NaCd(CO₃)₂ (No. 15) | DFT (r2SCAN) | net magnetization 0.095 T | spin polarisation at the Fermi level -100 %